At the PBEsol level, orthorhombic CoNbGe [No. 62] shows a unit cell volume of 164.9 Å³, a number of formula units Z of 4 and a volume per atom of 13.74 Å³.

At the PET-OMat-S (machine-learned potential) level, hexagonal VSi₂ shows a unit cell volume of 115.3 Å³ and a number of formula units Z of 3.

According to PBEsol, cubic Bi₂Pt has a unit cell volume (12 atoms) of 303.1 Å³.

According to HSEsol, AlTa₂C MAX phase has a unit cell volume of 112.2 Å³ and a number of formula units Z of 2.

According to PBEsol, monoclinic Cd₂BaCs₂Te₄ [No. 12] has a unit cell volume (Z = 2) of 721.5 Å³ and a volume per atom of 40.09 Å³.

At the PBEsol level, TlIn3Br4 [Cmmm] shows a unit cell volume (Z = 2) of 551.9 Å³ and a volume per atom of 34.49 Å³.

At the PBEsol level, orthorhombic PTaO₄ [No. 38] shows a unit cell volume of 198.0 Å³ and a number of formula units Z of 2.

At the N12 level, Ge3STe2 [Cm] shows a unit cell volume (12 atoms) of 299.5 Å³.